Calculated properties

Compound	Symmetry	System	Theory	Result
Mg2Zn2S3Te	Cmmm	-	AM05	lowest optical phonon at the zone centre (negative if imaginary) -94.00 cm⁻¹
orthorhombic Nb2PdSi2	Immm	uniaxially strained by -0.75% along [100]	r2SCAN meta-GGA	lowest optical phonon at the zone centre (negative if imaginary) 103.7 cm⁻¹
monoclinic Ca3MgPNI2	Pm	-	PET-MAD-S 1.6+D3(BJ) (machine-learned potential)	lowest optical phonon at the zone centre (negative if imaginary) 57.09 cm⁻¹
Pd3In	Pm-3m	+1.6% uniaxial strain along [110]	r2SCAN meta-GGA	lowest optical phonon at the zone centre (negative if imaginary) 110.6 cm⁻¹
orthorhombic Ga5AlP4Sb2	Pmm2	+1.5% isotropic strain within the (001) plane	MACE-MPA-0 (machine-learned potential)	lowest optical phonon at the zone centre (negative if imaginary) 52.97 cm⁻¹
tetragonal Sr2MnO2Cl2	I4/mmm	uniaxially strained by +0.8% along [001]	DFT (PBEsol)	lowest optical phonon at the zone centre (negative if imaginary) 84.99 cm⁻¹
orthorhombic In4S4TeSe	Imm2	-	DFT (PBEsol)	lowest optical phonon at the zone centre (negative if imaginary) 32.73 cm⁻¹; mean electronic relative permittivity 5.633; long-wavelength refractive index (mean over directions) 2.373
hexagonal ScPtGa	P6_3/mmc	-	MACE-MPA-0 (machine-learned potential)	lowest optical phonon at the zone centre (negative if imaginary) 30.25 cm⁻¹
tetragonal NbPtSi2	P4/nmm	in the unit cell of NbNiSi2	DFT (PBEsol)	lowest optical phonon at the zone centre (negative if imaginary) 41.25 cm⁻¹
trigonal Ga2Al4N5P	P3m1	+0.75% isotropic strain within the (11-20) plane	DFT (PBEsol)	lowest optical phonon at the zone centre (negative if imaginary) 69.15 cm⁻¹
rhombohedral KInCl3	R3	+1% isotropic strain within the (0001) plane	DFT (PBEsol)	lowest optical phonon at the zone centre (negative if imaginary) 53.09 cm⁻¹; mean electronic relative permittivity 3.521; long-wavelength refractive index (mean over directions) 1.877
rhombohedral Cd2Hg3Te5	R3m	-2% isotropic strain within the (0001) plane	Stillinger-Weber (force field)	lowest optical phonon at the zone centre (negative if imaginary) 23.51 cm⁻¹
tetragonal Si5CGe4	I-4m2	-	HSE06 hybrid DFT	lowest optical phonon at the zone centre (negative if imaginary) 83.70 cm⁻¹
tetragonal Mn2FeAl3	P4/mmm	[001], [110] shear strain component = +2.25%	SevenNet-0 (machine-learned potential)	lowest optical phonon at the zone centre (negative if imaginary) 128.4 cm⁻¹
monoclinic MgY4Se7	Cm	+3% strain along [010], no Poisson relaxation	DFT (PBEsol)	lowest optical phonon at the zone centre (negative if imaginary) 42.40 cm⁻¹
monoclinic AgZnSO4F	C2/c	in the unit cell of NaZnSO4F	HSE06 hybrid DFT	lowest optical phonon at the zone centre (negative if imaginary) 22.57 cm⁻¹
trigonal Zr3TiBi2As2	P3m1	-	DFT (PBEsol)	lowest optical phonon at the zone centre (negative if imaginary) 71.38 cm⁻¹
Cd6Se2TeS3	P1	-	r2SCAN meta-GGA	lowest optical phonon at the zone centre (negative if imaginary) 35.72 cm⁻¹
B2 rhodium aluminide	Pm-3m	+2% strain along [110], no Poisson relaxation	PET-OMat-S (machine-learned potential)	lowest optical phonon at the zone centre (negative if imaginary) 245.3 cm⁻¹
MgZrPd2	Fm-3m	-	BEEF-vdW	lowest optical phonon at the zone centre (negative if imaginary) 91.85 cm⁻¹
orthorhombic Ba4Pt2ZnCuSb4	Imm2	uniaxially strained by -2% along [001]	DFT (PBEsol)	lowest optical phonon at the zone centre (negative if imaginary) 43.39 cm⁻¹
orthorhombic Al2ZrO5	Cmcm	-	MACE-MPA-0 (machine-learned potential)	lowest optical phonon at the zone centre (negative if imaginary) -66.07 cm⁻¹
orthorhombic Mn2FeNi	Pmm2	under an applied pressure of 4 GPa	SG4	lowest optical phonon at the zone centre (negative if imaginary) 150.6 cm⁻¹
rhombohedral Pb3MgSe2Te2	R3m	-	PET-MAD-S 1.6 (machine-learned potential)	lowest optical phonon at the zone centre (negative if imaginary) 34.33 cm⁻¹